Simulation summary

Q: What does DFT-r2SCAN give for cadmium pyrophosphate (Cd2P2O7) in C2/c?
A: The unit cell volume (Z = 4) is 546.9 Å³.

Q: What does DFT-PBEsol give for MoCr2Nb2Ta in Cmmm?
A: The volume of the unit cell is 181.0 Å³, the number of atoms in the cell is 12 and the volume per atom is 15.09 Å³.

Q: What does PET-OMATPES (a learned potential that was trained on r²SCAN), at its own relaxed structure and not DFT's give for indium fluoride (InF3) in R-3c?
A: The conventional cell volume (hexagonal axes, 24 atoms) is 347.8 Å³.

Task: estimate the DFT-r2SCAN result for Bi12NaO20 in I23.
Answer: volume of the unit cell 1045 Å³, number of atoms in the cell 66 and volume per atom 15.84 Å³

Task: estimate the PET-MAD-S 1.6 (machine-learned potential) result for Cu3PSb in Pmm2 (remark: doubtful: it relaxed to a cell whose proportions differ from the given one's by over 8%).
Answer: volume of the conventional unit cell 86.06 Å³ and number of atoms in the cell 5

Q: What does PET-OMat-S (machine-learned potential) give for Na2CsSbSeS3 in Cm?
A: The cell volume V (16 atoms) is 512.3 Å³ and the volume per atom is 32.02 Å³.

Q: What does DFT-PBE give for cubic double perovskite Pb2ScSbO6?
A: The unit cell volume (40 atoms) is 548.4 Å³.

Task: estimate the r²SCAN+rVV10 result for LuAgSe2 in P3m1.
Answer: unit-cell volume 100.1 Å³, number of atoms in the cell 4 and volume per atom 25.02 Å³

Q: What does DFT-r2SCAN give for cubic double perovskite WCrSr2O6?
A: The unit cell volume (40 atoms) is 480.0 Å³.

Task: estimate the MACE-MPA-0 (machine-learned potential) result for CuAl in Pm.
Answer: unit cell volume (8 atoms) 108.8 Å³

Task: estimate the DFT-HSE06 result for C4H7BrINTe2 in Cc.
Answer: volume of the conventional unit cell 1181 Å³ and number of formula units Z 4

Task: estimate the DFT-PBEsol result for Rb5Al4Si4 in Cmmm.
Answer: unit-cell volume 1030 Å³, number of formula units Z 2 and volume per atom 39.60 Å³

Q: What does TM give for Ag3LaO4 in Pm-3n?
A: The unit-cell volume is 228.1 Å³ and the number of atoms in the cell is 16.

Task: estimate the r²SCAN+rVV10 result for SnAl2BeP4 in I-4.
Answer: volume of the unit cell 322.1 Å³ and number of formula units Z 2

Task: estimate the DFT-PBEsol result for WNb2 in Fmmm.
Answer: cell volume (12 atoms) 201.2 Å³

Q: What does DFT-r2SCAN give for Sc3AuN in Pm-3m?
A: The unit cell volume is 84.20 Å³, the number of formula units Z is 1 and the volume per atom is 16.84 Å³.

Task: estimate the r²SCAN-L result for Al4Lu3Y in Im-3m.
Answer: volume of the conventional unit cell 347.0 Å³ and number of formula units Z 2

Task: estimate the r²SCAN+rVV10 result for PbBaTl2Te4 in I-42m.
Answer: unit-cell volume 552.3 Å³ and number of atoms in the cell 16

Q: What does PET-OMat-S (machine-learned potential) give for ZrYPSe in R3m?
A: The cell volume (hexagonal axes, 12 atoms) is 258.0 Å³ and the volume per atom is 21.50 Å³.

Task: estimate the HSEsol result for CuAu-I-type platinum manganese.
Answer: cell volume V 29.26 Å³, number of atoms in the cell 2 and volume per atom 14.63 Å³

Q: What does MEAM (force field) give for L12 Cu3Pt?
A: The cell volume (Z = 1) is 50.87 Å³ and the volume per atom is 12.72 Å³.

Task: estimate the PET-OMat-S (machine-learned potential) result for Al2Zr6BC in R-3m.
Answer: cell volume V (hexagonal axes, 60 atoms) 1144 Å³ and volume per atom 19.07 Å³

Q: What does DFT-PBE give for O3-ScNaO2?
A: The cell volume V (hexagonal axes) is 143.5 Å³, the number of atoms in the cell is 12 and the volume per atom is 11.95 Å³.

Q: What does DFT-r2SCAN give for ordered PbS0.5Se0.25Te0.25 in I-42m?
A: The conventional cell volume is 633.3 Å³ and the number of atoms in the cell is 16.

Task: estimate the optB88-vdW result for Hg3BeS2Te2 in R3m.
Answer: cell volume V (hexagonal axes) 672.1 Å³ and number of atoms in the cell 24

Task: estimate the DFT-PBE result for ZrSi3O8 in P2/m.
Answer: unit cell volume 111.0 Å³ and number of formula units Z 1

Q: What does SevenNet-l3i5 (machine-learned potential) give for Ag2Pd3Ni5 in C2?
A: The unit cell volume (Z = 2) is 273.2 Å³ and the volume per atom is 13.66 Å³.

Q: What does PBE+rVV10L give for B2NAs in P-6m2?
A: The volume of the unit cell is 55.49 Å³, the number of atoms in the cell is 4 and the volume per atom is 13.87 Å³.

Task: estimate the DFT-r2SCAN result for NiCoTaSi3 in R3m.
Answer: volume of the conventional unit cell (hexagonal axes, Z = 3) 249.8 Å³

Q: What does DFT-r2SCAN give for Na2CrTi2Se6 in P-1?
A: The unit-cell volume (Z = 1) is 247.4 Å³.

Task: estimate the PET-MAD-S 1.6 (machine-learned potential) result for ordered Ta0.4Nb0.6C in P-6m2.
Answer: volume of the conventional unit cell (10 atoms) 116.6 Å³

Q: What does GAM give for Ba2P in Pnnm?
A: The unit cell volume is 284.0 Å³ and the number of formula units Z is 2.